DFT results

BaCr3P4O14 (P21/c) (temperature: 600) was studied in r2SCAN+U, where its share of the heat-carrying phonons' scattering that is by four-phonon collisions at 600 K by the Boltzmann equation in r2SCAN+U equals 15.9 % and its free path beyond which half of the heat is carried at 600 K by the Boltzmann equation in r2SCAN+U equals 1.2 nm.